Simulation summary

CoGeRuO6 (space group P-31c) | r2SCAN+U | single-axis rms displacement u_rms (Co, 298 K): 0.069 Å | single-axis rms displacement u_rms (Ge, 298 K): 0.064 Å | single-axis rms displacement u_rms (Ru, 298 K): 0.057 Å | single-axis rms displacement u_rms (O, 298 K): 0.071 Å
ScZrGe (space group I4/mmm) | r2SCAN | 3d-projected electron count per Sc site in the occupied bands: 2.0 | barycentre of the filled part of the Sc 3d band referenced to the Fermi energy: -1.60 eV | 4d-projected electron count per Zr site in the occupied bands: 3.0 | barycentre of the filled part of the Zr 4d band referenced to the Fermi energy: -1.67 eV | 4s-projected electron count per Ge site in the occupied bands: 1.4 | barycentre of the filled part of the Ge 4s band referenced to the Fermi energy: -8.84 eV
Y₂Pd₃PtGe₄ (space group P-4m2) | r2SCAN | ε″ (interband, 0.5 eV): 66 | ε″ (interband, 0.75 eV): 33 | ε″ (interband, 1 eV): 24 | ε″ (interband, 1.25 eV): 25 | ε″ (interband, 1.5 eV): 20 | ε″ (interband, 2 eV): 11
Na₄CaPd₁₅ (space group P4/mmm), H at an interstitial site (Hᵢ) | r2SCAN | interstitial hydrogen binding energy: 0.56 eV | excess volume of the cell with one added H atom over the pristine cell: 2.6 Å^3
Sc₅InGa₂ (space group I4/mcm) | r2SCAN | indium electric field gradient (Vzz): 2.06 ×10²¹ V/m² | indium electric field gradient (EFG) asymmetry parameter: 0.00 | In NQCC (absolute value): 38.5 MHz | In NQR frequency ν_NQR (highest line): 6.42 MHz | gallium electric field gradient (Vzz): 4.51 ×10²¹ V/m² | gallium electric field gradient (EFG) asymmetry parameter: 0.47
Ru₂In₃Pb (space group Pmna) | HSE06 (remark: doubtful: it includes the strain energy of another functional's geometry) | ΔE vs. Fmmm order: 4.963 meV per atom
TiIr2.25Zn0.75 (space group Pm-3m), random alloy | r2SCAN | mixing energy per atom (ΔE_mix): -47.5 meV per atom | alloy interaction parameter: -0.338 eV per shared site | net magnetic spin moment μ_spin: 0.00 Bohr magnetons per atom | mass per unit volume: 15.41 g/cc | deviation from Vegard's law, (V − V_Vegard)/V_Vegard: -0.6 %
C₁₀H₁₀N₄O₂S₂ (space group P-1) | r2SCAN+rVV10 | me* (19° from [111]): 4.0 m_e | me* (14° from [1−10]): 6.7 m_e | me* (14° from [11−1]): 16 m_e
LaInSn₆ (space group P4/mmm) | r2SCAN (remark: metallic, and in good metals electrons carry most of the heat) | B/G: 4.00 | vl: 3.14 km/s | transverse sound velocity: 1.36 km/s | Debye velocity: 1.53 km/s | Debye temperature (ΘD): 151 K | glass limit of κ_lat: 0.36 W m-1 K-1
Ca₆Au₅Ga (space group Immm) | r2SCAN | elastic tensor component C11: 90.9 GPa | elastic tensor component C12: 38.4 GPa | elastic tensor component C13: 31.6 GPa | elastic tensor component C22: 83.2 GPa | elastic tensor component C23: 41.7 GPa | elastic tensor component C33: 87.0 GPa
YRh₂Pt₃ (space group Cmmm) | r2SCAN | partial DOS of Y 4d states at EF per eV and Y atom: 0.18 | partial DOS of Pt 5d states at EF per eV and Pt atom: 0.44 | partial DOS of Rh 4d states at EF per eV and Rh atom: 1.02
GaH₂P₃O₁₀·2H₂O (space group P2/c), conduction-band electrons | HSE06 + spin-orbit coupling | maximum PF/τ at 300 K: 3.0 ×10¹⁰ W/(m K² s) | maximum PF/τ at 600 K: 8.3 ×10¹⁰ W/(m K² s) | maximum PF/τ at 900 K: 15 ×10¹⁰ W/(m K² s)
Ba₂Au₄Ga₃Ge (space group P-4m2) | r2SCAN | mass per unit volume: 9.77 g/cc
vertical SnS₂/HfNBr heterostructure of monolayers | r2SCAN+rVV10 | interlayer adhesion energy: 13.15 meV Å⁻² | interlayer separation: 3.461 Å | potential step due to the interface dipole: 0.047 eV
PdAu₄In (space group C2/m) | r2SCAN | elastic tensor component C11: 155 GPa | elastic tensor component C12: 125 GPa | elastic tensor component C13: 128 GPa | elastic tensor component C22: 169 GPa | elastic tensor component C23: 142 GPa | elastic tensor component C33: 180 GPa
vertical WS₂/WSe₂ heterostructure of monolayers | r2SCAN+rVV10 with HSE06 band edges (remark: this method failed a lab check: barrier for holes) | valence band offset ΔEv (positive if lower in WS₂): 0.603 eV